[r2SCAN meta-GGA] Ni3Fe4Si (Immm, No. 71): magnetic moment per atom = 1.6 μ_B/atom
[r2SCAN with HSE06 band edges] CaZr2TeO8 (Cmmm), Zr vacancy: full width at half maximum of the emission band at 300 K for electron capture at charge -1 = 0.84 eV